{"formula": "Cs5Co2O7", "sg": "P21/c", "xc": "r2SCAN+U", "unit cell volume (Z = 2) [Å³]": 683.2}
{"formula": "SnNi3", "sg": "I4/mmm", "xc": "AM05", "cell volume V (Z = 2) [Å³]": 99.17}
{"formula": "GaIn3O6", "sg": "Cm", "xc": "MACE-MPA-0 (machine-learned potential)", "unit-cell volume [Å³]": 275.4, "number of formula units Z": 2}
{"formula": "TaMnCu6Se8", "sg": "F-43m", "xc": "r²SCAN", "conventional cell volume [Å³]": 1436, "number of atoms in the cell": 64}
{"formula": "BiCu2Tl", "sg": "Pmmn", "xc": "WC", "volume of the conventional unit cell (8 atoms) [Å³]": 164.3}
{"formula": "Pt4CaBa", "sg": "F-43m", "xc": "GGA-PBEsol", "volume of the unit cell [Å³]": 466.8, "number of formula units Z": 4}
{"formula": "BiCuOTe", "sg": "P4/nmm", "xc": "GGA-PBE", "volume of the conventional unit cell [Å³]": 160.5, "number of formula units Z": 2}
{"formula": "Ag2CoSc3", "sg": "Cmmm", "xc": "GGA-PBEsol", "volume of the conventional unit cell [Å³]": 425.3, "number of formula units Z": 4, "volume per atom [Å³]": 17.72}
{"formula": "Co2PtPdNi4", "sg": "Pmm2", "xc": "EAM (force field)", "conventional cell volume [Å³]": 94.78, "number of atoms in the cell": 8, "volume per atom [Å³]": 11.85}
{"formula": "RuPt", "sg": "P-6m2", "xc": "LAK", "cell volume [Å³]": 30.12, "number of formula units Z": 1}
{"formula": "Pb3Sc4Ge", "sg": "Cm", "xc": "r²SCAN", "volume of the conventional unit cell (Z = 2) [Å³]": 378.9, "volume per atom [Å³]": 23.68}
{"formula": "FeCo", "sg": "Cmmm", "xc": "GGA-PBE", "conventional cell volume (Z = 2) [Å³]": 45.56}